{"compound": "Zn2Hg2CdSe5", "space_group": "R3m", "method": "PBEsol", "cell volume (hexagonal axes) [Å³]": 780.4, "number of formula units Z": 3}
{"compound": "V2MnCoSb2", "space_group": "R3m", "method": "PET-OMat-S (machine-learned potential)", "cell volume (hexagonal axes, 18 atoms) [Å³]": 296.9}
{"compound": "GaCu2TbSr2O7", "space_group": "Ima2", "method": "r2SCAN", "cell volume [Å³]": 673.4, "number of formula units Z": 4}
{"compound": "WTa2O8", "space_group": "Cm", "method": "r2SCAN", "cell volume (22 atoms) [Å³]": 304.1}
{"compound": "Hf3TlN2", "space_group": "P6_3/mmc", "method": "r2SCAN", "cell volume [Å³]": 181.3, "number of atoms in the cell": 12, "volume per atom [Å³]": 15.11}
{"compound": "TlMg2Ba", "space_group": "Fm-3m", "method": "PET-OMat-S (machine-learned potential)", "cell volume [Å³]": 481.0, "number of formula units Z": 4, "volume per atom [Å³]": 30.06}
{"compound": "Na2Sb2STe2Se", "space_group": "P1", "method": "PBEsol", "cell volume [Å³]": 231.1, "number of formula units Z": 1}
{"compound": "Mg5Ag6Ge", "space_group": "Immm", "method": "r2SCAN", "cell volume (24 atoms) [Å³]": 428.9}